Computed values

HSE run on melt-quenched amorphous SiO2, silicon-site barium (Ba_Si) (remark: this method failed its lab check; a learned potential made the glass; HSE06 spreads holes too much in silica) finished: site-to-site standard deviation of the ε(-1/-2) transition level relative to the valence band maximum = 0.42 eV
r2SCAN+rVV10 run on Cs4Re6Se13 [C2/c] finished: average Cs Bader charge = 0.80 e, average Re Bader charge = 0.75 e, average Se Bader charge = -0.59 e